Calculated properties

Within r²SCAN+rVV10, AsHK2 (space group Cmcm) is found to have an E_above_hull of 0.0 meV atom⁻¹, an atomisation energy per atom of 2.29 eV atom⁻¹ and a theoretical density of 2.08 g/cm3.